* Mg2Pt4AlGa3 in C2: DFT-LDA (remark: doubtful: it includes the strain energy of another functional's geometry) total energy with respect to the Fmm2-ordered phase -0.541 meV/atom